1. amorphous Al48Si42Mg10 oxide: r²SCAN (remark: a learned potential made the glass) ΔE_f -3.005 eV per atom